Computed values

DFT (r2SCAN) gives AgRhTeO6 [P-31c] (remark: may be too low, without LO-TO splitting) a high-frequency edge of the phonon DOS of 653 cm^-1.
r2SCAN+D3(BJ) predicts that NbSe2 [P63/mmc, no. 194] has a N(E) within ~0.4 eV of E_F of 0.606 states/eV per atom.
DFT (r2SCAN) predicts that KGa(CO3)2 [R-3, no. 148] has an energy above hull (E_hull) of 0.0 meV atom⁻¹, a cohesive energy per atom of 5.37 eV per atom and a ρ of 3.20 g/cm³.
DFT (r2SCAN) gives the (40-3) surface of MgGa6Al5Nb3O24 [Cm] (remark: may be polar) a γ_surf of 1.18 J/m2.
DFT (r2SCAN) gives BaLa3In4 [Pmma] a main component V_zz of the EFG tensor at Ba of -6.87 ×10²¹ V/m², an EFG asymmetry parameter η at the Ba site of 0.45, an abs(C_Q) for Ba of 39.2 MHz and a highest Ba NQR frequency of 20.2 MHz.
r2SCAN+rVV10 predicts that C12H12Br2CdN2 [C2/c, no. 15] has a m_e*[001] of 1.7 m_0.
DFT (r2SCAN) gives LaScC [Pmmn, no. 59] (remark: doubtful) an electron-phonon mass enhancement parameter λ of 0.444 and a 300 K electron mean free path of 3.220 nm.
DFT (r2SCAN) gives RbTaWO6 [Ima2, no. 46] an energy above hull (E_hull) of 0.0 meV atom⁻¹, a cohesive energy per atom of 6.45 eV per atom, a ρ of 6.45 g/cm³ and a formation enthalpy with spin-orbit coupling of -2.697 eV per atom.
HSE06 + spin-orbit coupling predicts that an AlN/Al0.0625Ga0.9375N heterostructure on Al0.0625Ga0.9375N(0001) (remark: this method failed a lab check: barrier for holes) has a VBO (first layer relative to the second layer) of -0.467 eV.
DFT (r2SCAN) predicts that AgSb(SO4)2 [R-3] has a Pugh's ratio B/G of 2.65, a longitudinal sound velocity v_L of 3.87 km/s, a shear sound velocity of 1.94 km/s, a Debye-averaged speed of sound of 2.18 km/s, a T_D of 277 K and a minimal lattice thermal conductivity (k_min) of 0.79 W m⁻¹ K⁻¹.
DFT (r2SCAN) gives NbW9(511) [Cmmm, no. 65] a WF of 4.77 eV.
r2SCAN+rVV10 gives La10Re2Br15 [P-1, no. 2] an average Bader volume of La of 24.1 Å³, an average Bader volume of Re of 35.9 Å³ and an average Bader volume of Br of 41.6 Å³.
DFT (r2SCAN) gives ZrPd9Sn2 [P4/mmm, no. 123] a Zr 4d partial density of states at the Fermi level per eV per Zr atom of 0.28, a Pd 4d partial density of states at the Fermi level per eV per Pd atom of 0.097, a Sn 5s partial density of states at the Fermi level per eV per Sn atom of 0.044 and a Sn 5p partial density of states at the Fermi level per eV per Sn atom of 0.31.
r2SCAN+rVV10 predicts that La5Sn2Se2 [Cmce, no. 64] has a formation enthalpy of -1.41 eV per atom.
r2SCAN + spin-orbit coupling gives holes in BaSrOTe [P4/nmm] a thermopower S with 1e+18 carriers/cm³ at room temperature of 603 μV K⁻¹, a thermopower S with 1e+19 carriers/cm³ at room temperature of 407 μV K⁻¹, a thermopower S with 1e+20 carriers/cm³ at room temperature of 228 μV K⁻¹ and a thermopower S with 1e+21 carriers/cm³ at room temperature of 83 μV K⁻¹.
DFT (r2SCAN) predicts that BaSrZnN2 [I4mm, no. 107] has a specific heat c_v at 298 K of 0.344 kJ/(kg K).
HSE06 + spin-orbit coupling gives an InAs0.5P0.5/In0.5625Ga0.4375As heterostructure on InP(001) a CBO (second layer relative to the first layer) of -0.095 eV, a VBO (first layer relative to the second layer) of -0.138 eV, a calculated energy gap of the first layer of 0.834 eV and a calculated energy gap of the second layer of 0.601 eV.
r2SCAN+rVV10 gives K4SnTe2Se2 [Pnma, no. 62] a V/N of 36.7 A^3/atom.
DFT (r2SCAN) predicts that Sc4Ru2ZnSn [R-3m, no. 166] has a wavelength of the reflectance dip of 670 nm and a R_min at the reflectivity dip of 40 %.
PET-OMat-S (machine-learned potential) gives L12 Pt3Sn [Pm-3m, no. 221] (-1% biaxial strain in the (001) plane) a frequency of the lowest Γ-point optical mode (negative values denote imaginary frequencies) of 79.08 cm^-1.
r2SCAN + spin-orbit coupling predicts that Cr2CoPt9 [P4/mmm, no. 123] has a Cr orbital moment for magnetization along the c axis of 0.076 μB.
DFT (r2SCAN) predicts that Y4N2Te2S [C2/m, no. 12] (remark: without LO-TO splitting) has a maximum zone-center phonon frequency (no LO-TO splitting) of 645 cm^-1.
PET-OMat-S (machine-learned potential) gives InBiSe2 [P4/mmm, no. 123] a formation enthalpy of -0.32 eV per atom.
r2SCAN+U+rVV10 gives CaFe2Br8 [C2/m, no. 12] an energy above hull (E_hull) of 46 meV atom⁻¹ and a ρ of 3.68 g/cm³.
hybrid DFT (HSE06) gives CaV2O6 [P-31m, no. 162] (on the lattice of SrV2O6) a calculated lowest direct band-gap energy E_dir of 3.196 eV.
DFT (r2SCAN) predicts that CsPb(CO3)2 [C2/c, no. 15] has a product of resistivity and electron mean free path along the least favourable axis of 924 ×10⁻¹⁶ Ω m².
r2SCAN+rVV10 predicts that CdZnTeSe [R3m] has a number of electrons in occupied 4d states per Cd atom of 10, a barycentre of the filled part of the Cd 4d band referenced to the valence band edge E_v of -8.28 eV, a number of electrons in occupied 3d states per Zn atom of 10, a barycentre of the filled part of the Zn 3d band referenced to the valence band edge E_v of -6.67 eV, a number of electrons in occupied 5s states per Te atom of 1.9 and a barycentre of the filled part of the Te 5s band referenced to the valence band edge E_v of -10.97 eV.
r2SCAN+U gives Co3Nb(PO4)4 [Pm, no. 6] a conduction-band density-of-states effective mass of 22 m_0, an effective density of states in the conduction band at room temperature of 2.5e+21 cm⁻³, a ΔE to next CB (same spin) of 0.12 eV, a m*_DOS,h of 17 m_0, an effective density of states in the valence band at room temperature of 1.7e+21 cm⁻³ and a ΔE to next VB (same spin) of 0.15 eV.
r2SCAN+rVV10 predicts that Sr2Ca2Sb2O [I4/mmm, no. 139] (at 300 K) has a phonon thermal conductivity of 4.5 W m⁻¹ K⁻¹, a k_L (no isotope scattering) of 4.6 W m⁻¹ K⁻¹, a lattice thermal conductivity at a crystallite size of 100 nm of 3.1 W m⁻¹ K⁻¹, a phonon thermal diffusivity D_ph of 3.2 mm²/s, an isochoric heat capacity Cv of 1.43 MJ/(m³ K) and an anharmonic linewidth/frequency (heat-capacity-weighted, %) of 2.4.
DFT (r2SCAN) gives PtSiS [Pca21, no. 29] a bulk modulus of 156 GPa.
DFT-PBEsol gives CaTe3 [Aea2, no. 41] a calculated band gap of 0.00 eV.
DFT (r2SCAN) gives La2YSnO [P4/mmm, no. 123] a d_NN(Y–O) of 2.35 Å, a d_NN(La–O) of 2.56 Å and a d_NN(La–Sn) of 3.48 Å.